Simulation summary

Calculations on Hf₄CuInN₂ (space group P6̄m2, hexagonal) with r2SCAN yield a hyperbolic window width of 0.00 eV and a mean imaginary dielectric constant ε₂ due to interband transitions at wavelengths of 800 to 2500 nm of 32. Calculations on Y₄Pt₅Zn (space group C2/m, monoclinic) with r2SCAN yield a hyperbolic window width of 0.00 eV and a mean imaginary dielectric constant ε₂ due to interband transitions at wavelengths of 800 to 2500 nm of 42. Calculations on VRuRh₆ (space group P4/mmm, tetragonal) with r2SCAN yield a hyperbolic window width of 0.00 eV and a mean imaginary dielectric constant ε₂ due to interband transitions at wavelengths of 800 to 2500 nm of 97. Calculations on Zr₂Ni₉Al (space group P4/mmm, tetragonal) with r2SCAN yield a hyperbolic window width of 0.00 eV and a mean imaginary dielectric constant ε₂ due to interband transitions at wavelengths of 800 to 2500 nm of 35.